First-principles data

Task: estimate the r2SCAN+rVV10 result for a neutral In vacancy (site 3 of 8) in a sheet of In4Se3S (32-atom cell, from the pure elements) (remark: doubtful: it includes the strain energy of another functional's geometry).
Answer: ΔE_f 2.83 eV